First-principles data

[DFT (r2SCAN)] Zr2N2Se (space group P63/mmc): volume = 15.3 Å³ per atom
[DFT (r2SCAN)] PaCeN₂ (space group R3̄m, No. 166): states at the Fermi level per eV per atom of its element (Ce 5d) = 0.34, states at the Fermi level per eV per atom of its element (Ce 4f) = 0.92, states at the Fermi level per eV per atom of its element (Pa 6d) = 0.27, states at the Fermi level per eV per atom of its element (Pa 5f) = 0.66, states at the Fermi level per eV per atom of its element (N 2p) = 0.029
[DFT (r2SCAN)] AgNi₄La₂As₃ (space group P4̄m2, No. 115): states at the Fermi level = 0.47 per eV per atom
[r2SCAN+rVV10] chromyl fluoride (CrO₂F₂) (space group P2₁/c, No. 14): mean Bader charge (Cr) = 2.27 e, mean Bader charge (O) = -0.52 e, mean Bader charge (F) = -0.62 e
[DFT (r2SCAN)] Al₄Rh₃Fe (space group P4/mmm, No. 123): states at the Fermi level per eV per atom of its element (Fe 3d) = 0.31, states at the Fermi level per eV per atom of its element (Rh 4d) = 0.16, states at the Fermi level per eV per atom of its element (Al 3p) = 0.074
[DFT (r2SCAN)] Zr3Co6Si2 (space group Im-3m): magnetisation = 0.37 T, spin polarisation at Fermi level = -21 %
[DFT (r2SCAN)] InZnAgF₆ (space group P3̄1c, No. 163): highest polar longitudinal frequency = 492 cm-1
[r2SCAN+rVV10] C₅H₇CdCl₂N₃O₃ (space group P1̄, No. 2): electron mass (along [110]) = 3.4 m_e, electron mass (at 17° from the normal to the ab plane) = 37 m_e
[DFT-PBEsol] In₂BaGe₂ (space group P3̄m1, No. 164): bulk modulus = 46 GPa
[r2SCAN+rVV10] rock-salt ytterbium telluride: wavelength (dip in reflectance) = 610 nm, reflectance (dip in reflectance) = 19 %
[DFT-PBEsol] Au₃Ti₂ (space group P4/nmm, No. 129): lowest optical phonon at the zone centre (negative if imaginary) = 50.99 cm⁻¹
[r2SCAN with HSE06 band edges] WSrBa₂O₆ (space group C2/m, No. 12), point defect Ba_{Sr} (remark: further charges may be stable): transition level above valence band (+1/0) = 1.16 eV, transition level below conduction band (+1/0) = 3.14 eV
[hybrid DFT (HSE06)] Ti₃Pb₄TeO₁₃ (space group R3m, No. 160): calculated least direct gap = 3.21 eV, calculated band gap with spin-orbit coupling = 2.26 eV, calculated least direct gap with spin-orbit coupling = 3.07 eV
[r2SCAN+U] trivanadium pentoxide (V₃O₅) (space group P1̄, No. 2): density = 4.69 g/cm³, energy above competing phases = -10 meV/atom [measured: V3O5 (low-temperature phase, P2/c): density = 4.72 g/cm³ (298 K, calculated from X-ray cell)]
[r2SCAN+rVV10 with HSE06 band edges] InSb₂S₄Cl (space group C2/m, No. 12), point defect Sb_{In} (remark: further charges may be stable): transition level above valence band (+2/0) = 0.59 eV, transition level below conduction band (+2/0) = 1.61 eV
[DFT (r2SCAN)] LaPd3Sb2 (space group C2/m), 121Sb Mössbauer spectrum: mean isomer shift against InSb = 1.67 mm/s
[r2SCAN with HSE06 band edges] Sr₄Ba₃O₇ (space group Immm, No. 71), point defect La_{Sr}, site 4i at 0 0 0.43, in the growth that favours it most: formation energy with Fermi level at valence band top (charge +1) = -3.36 eV, formation energy with Fermi level at valence band top (charge 0) = 0.49 eV
[r2SCAN+rVV10] RbSeH (space group P21/m): rms displacement along one axis at 298 K (Rb) = 0.193 Å, rms displacement along one axis at 298 K (H) = 0.308 Å, rms displacement along one axis at 298 K (Se) = 0.193 Å
[hybrid DFT (HSE06)] CuPmLa₂S₅ (space group Cmc2₁, No. 36) (remark: 4f levels left out): calculated least direct gap = 0.53 eV
[DFT (r2SCAN)] VRuSrO₆ (space group P3, No. 143), at 600 K: median free path (heat carriers) = 9.3 nm, median speed (heat carriers) = 2.9 km/s, median lifetime (heat carriers) = 3.2 ps
[DFT (r2SCAN)] ZrCu2Ga (space group Fm-3m), -0.75% uniaxial strain along [111]: lowest optical phonon at the zone centre (negative if imaginary) = 137.4 cm⁻¹
[r2SCAN+rVV10] V₂NiS₅ (space group Cmcm, No. 63): states at the Fermi level per eV per atom of its element (Ni 3d) = 0.14, states at the Fermi level per eV per atom of its element (V 3d) = 0.30, states at the Fermi level per eV per atom of its element (S 3p) = 0.081
[r2SCAN + SOC] Cd₃HgS₄ (space group Pmn2₁, No. 31): valence spin splitting = 0.00 meV, conduction spin splitting = 0.00 meV
[r2SCAN shifted to the HSE06 gap] NaAg2F3 (space group Pmmn): calculated onset above band gap = 1.27 eV, onset of direct absorption at 10 per μm = 4.13 eV, direct absorption at 589 nm = 0.00 per μm, efficiency of an ideal solar cell 0.5 μm thick by direct absorption = 1.4 %
[PBEsol+U] Mg2CoWO6 (space group R3): largest spin moment on one atom = 2.654 μB
[DFT (r2SCAN)] Ba2InOsO6 (space group Fm-3m): rms displacement along one axis at 0 K (Ba) = 0.035 Å, rms displacement along one axis at 0 K (In) = 0.030 Å, rms displacement along one axis at 0 K (Os) = 0.024 Å, rms displacement along one axis at 0 K (O) = 0.061 Å
[DFT (r2SCAN)] WBa₃N₄ (space group Pmn2₁, No. 31): formation energy = -1.05 eV per atom
[r2SCAN+U] CsVS₂O₈ (space group R3̄, No. 148): calculated least direct gap = 1.80 eV
[DFT (r2SCAN)] PtPb₄/Cd₂SeTe(001) stack: interface energy = 0.33 J/m²
[r2SCAN+rVV10] HfP₂S₆ (space group R3, No. 146), at 300 K: cubic forces at classical thermal displacements percent of harmonic = 16, four phonon percent of heat carrying phonons scattering = 6, tunnelling percent of conductivity = 1
[DFT (r2SCAN)] Ga₃RuScY₂Ge₂ (space group Amm2, No. 38): resistivity at 300 K (a) = 48 μΩ cm, resistivity at 300 K (b) = 110 μΩ cm, resistivity at 300 K (c) = 84 μΩ cm
[r2SCAN+U] rhombohedral CoZrF6 (space group R-3), at 300 K: lattice thermal conductivity (a) = 2.4 W/(m K), lattice thermal conductivity (b) = 2.4 W/(m K), lattice thermal conductivity (c) = 3.2 W/(m K)